According to r2SCAN+SOC, electrons in CuIn2AsTe2 (I-4m2) (remark: The undoped crystal's own electrons and holes change the coefficient by 10 μV/K or more up to 10¹⁸ per cm³ at 600 K and up to 10¹⁹ at 900 K, and the second set's often at heavier doping and lower temperature too. Those values hang on the gap, and on giving electrons and holes the same relaxation time. r2SCAN usually makes a gap too narrow. HSE06 gives these bands a gap of 0.44 eV) has a highest power factor over relaxation time (600 K) of 11 ×10¹⁰ W/(m K² s) and a highest power factor over relaxation time (900 K) of 28 ×10¹⁰ W/(m K² s).
According to AM05, Mo2IrAl9 (P312) has a volume of 14.8 Å³/atom.
According to r²SCAN, Mn₃Ru₄Al (Pmmm, orthorhombic) has a states at the Fermi level of 0.57 per eV per atom.
At the PBEsol level, half-Heusler MgPtSb shows a magnetic moment of 0.00 μB/atom.
At the HSE06 level, LaNiO3 (R-3c) shows a density of states within about 0.4 eV of the Fermi level of 0.082 states/eV per atom, a spin polarisation near the Fermi level of 100 % and a largest spin moment on one atom of 1.171 μB.
At the r²SCAN level, Mn₂RuSi (F4̄3m, cubic) shows a highest phonon frequency of 326 cm-1, a mean phonon frequency of 214 cm-1, a Debye temperature of the mean phonon frequency of 411 K, a widest phonon gap of 9 cm-1, a zero point energy of 39.9 meV/atom and an isochoric specific heat at 298 K of 0.379 J/(g K).
According to r2SCAN+rVV10 with HSE06 band edges, CuAu(101)/baddeleyite-type HfO₂(001) has an electron barrier of 1.92 eV.
According to r²SCAN, YAgAs₂ (I4/mmm, tetragonal) has a field gradient Vzz (Y) of 4.07 ×10²¹ V/m², a field gradient's asymmetry (Y) of 0.00, a field gradient Vzz (Ag) of 0.49 ×10²¹ V/m² and a field gradient's asymmetry (Ag) of 0.00.
According to r2SCAN+SOC, CaRhRuO6 (P-31c) has an orbital moments (spins along c, Rh) of 0.042 μB, an orbital moments (spins along c, Ru) of -0.035 μB, an orbital moments (spins along c, O) of -0.002 μB, an orbital moments (spins along [1 −1 0], Rh) of 0.090 μB, an orbital moments (spins along [1 −1 0], Ru) of -0.034 μB and an orbital moments (spins along [1 −1 0], O) of -0.004 μB.
According to r2SCAN+rVV10, CdZn3Se4 (Amm2) (at 300 K) has a frequency below which heat is carried in 100 nm grains (50%) of 56 cm-1 and a frequency below which heat is carried in 100 nm grains (90%) of 115 cm-1.
At the HSE06 level, Sr2DyMoO6 (P21/c) (remark: 4f moments left out) shows a sizes of the largest moments within atomic spheres (Mo) of 0.52 μB.
According to r²SCAN, the 99Ru Mössbauer spectrum of TiNiRuZn (Pmmm, orthorhombic) has an isomer shift against Ru metal (Ru) of -0.20 mm/s, a quadrupole coupling (Ru) of -0.78 mm/s, a field gradient Vzz (Ru) of -10.0 ×10²¹ V/m² and a field gradient's asymmetry (Ru) of 0.70.
At the r2SCAN+rVV10 level, SrCaTeSe (R3m, rhombohedral) (absolute temperature 300 K) shows a lattice thermal conductivity (a) of 5.4 W/(m K), a lattice thermal conductivity (b) of 5.4 W/(m K) and a lattice thermal conductivity (c) of 6.0 W/(m K).
According to r2SCAN with HSE06 band edges, Al on Mg's site in Mg3HgS4 (Pmn21) (site 2a at 0 0.17 0) (remark: further charges may be stable) has a transition level above valence band (+1/0) of 2.77 eV and a transition level below conduction band (+1/0) of 0.45 eV.
At the r²SCAN level, La2MgO4 (C2/m) shows a density of 5.80 g/cm³ and a cohesive energy of 6.27 eV/atom.
At the PET-OMat-S (machine-learned potential) level, TaTi₂W₃ (P4/mmm, tetragonal) (remark: without LO-TO splitting) shows a highest zone-center phonon of 250 cm-1.
At the r²SCAN level, Cs₄Cu₃F₁₀ (C2, monoclinic) shows a bulk over shear modulus of 2.30, a longitudinal sound speed of 3.21 km/s, a transverse sound speed of 1.69 km/s, a mean sound speed of 1.89 km/s, a Debye temperature of 213 K and a minimum lattice thermal conductivity of 0.53 W/(m K).
At the r²SCAN level, Sc₂MnPt₉ (P4/mmm, tetragonal) shows a bulk modulus of 220 GPa.
At the r²SCAN level, SiGeO4 (P1) (at 6 GPa) shows a lowest optical phonon at the zone centre (negative if imaginary) of 88.15 cm⁻¹.
According to r²SCAN, CaNi₉Sn₂ (P4/mbm, tetragonal) has a states at Fermi level with spin-orbit coupling of 0.69 per eV per atom.
According to r²SCAN, hexagonal Ta₂N (P3̄1m, trigonal) has an electrons per atom (filled shells, Ta 5d) of 3.7, a band centre from the Fermi level (filled shells, Ta 5d) of -3.34 eV, an electrons per atom (filled shells, N 2p) of 4.1 and a band centre from the Fermi level (filled shells, N 2p) of -6.96 eV.
According to r2SCAN+rVV10, Sb₂SeS₂ (C2/m, monoclinic) has an energy above hull of 57 meV/atom, a cohesive energy of 3.14 eV/atom, a density of 4.84 g/cm³ and a formation energy with spin-orbit coupling of -0.243 eV/atom.
At the r²SCAN level, NaInSi2O6 (C2/c) (at 600 K) shows a cubic forces at classical thermal displacements percent of harmonic of 20, a four phonon percent of heat carrying phonons scattering of 25 and a tunnelling percent of conductivity of 28.
According to r2SCAN+rVV10, FrAmI₃ (Cmcm, orthorhombic) has a magnetisation of 0.35 T.